galaxite (manganese aluminate); r2SCAN+U+rVV10; theoretical minimum direct band gap 3.66 eV
Zn2MnTeO6 (space group No. 15); hybrid DFT (HSE06); theoretical minimum direct band gap 2.02 eV; theoretical E_gap with SO coupling 1.88 eV
LiAsBr4 (space group No. 15); hybrid DFT (HSE06); theoretical minimum direct band gap 3.41 eV; theoretical E_gap with SO coupling 3.28 eV
Rb3Cd2F7 (space group No. 139); hybrid DFT (HSE06); theoretical minimum direct band gap 6.81 eV; theoretical E_gap with SO coupling 5.61 eV
Zn3B7O13F boracite; hybrid DFT (HSE06); theoretical minimum direct band gap 6.37 eV; theoretical E_gap with SO coupling 6.37 eV
Sc2CBr2 (space group No. 164); hybrid DFT (HSE06); theoretical minimum direct band gap 2.04 eV
ZnCrF5 (space group P21/c); hybrid DFT (HSE06); theoretical minimum direct band gap 4.92 eV
Ba3Sr3Bi2N2 (space group P63/mmc); hybrid DFT (HSE06); theoretical minimum direct band gap 1.31 eV; theoretical E_gap with SO coupling 0.95 eV; theoretical direct band gap with SOC 0.95 eV
Cs2ZrP2 (space group No. 72); r2SCAN+rVV10; theoretical minimum direct band gap 0.95 eV
CuSb(PO4)2 (space group No. 11); hybrid DFT (HSE06); theoretical minimum direct band gap 1.04 eV; theoretical E_gap with SO coupling 0.99 eV
Mg4Ti5SiO16 (space group No. 8); r2SCANh; theoretical minimum direct band gap 4.03 eV; theoretical density 3.77 g/cm3; formation energy ΔEcp relative to the most competing phases 95 meV atom⁻¹
barium magnesium tantalate (space group No. 164); DFT (PBEsol); theoretical minimum direct band gap 3.50 eV
Rb4PbP2Se8 (space group No. 72); hybrid DFT (HSE06); theoretical minimum direct band gap 2.70 eV
Ba8W3Re2O24 (space group No. 166); hybrid DFT (HSE06); theoretical minimum direct band gap 0.39 eV; theoretical E_gap with SO coupling 0.31 eV; theoretical direct band gap with SOC 0.31 eV
CuZnV2O7 (space group No. 5); hybrid DFT (HSE06); theoretical minimum direct band gap 3.60 eV
Li2PrDyO2Se2 (space group No. 99); hybrid DFT (HSE06) (remark: 4f levels left out); theoretical minimum direct band gap 3.48 eV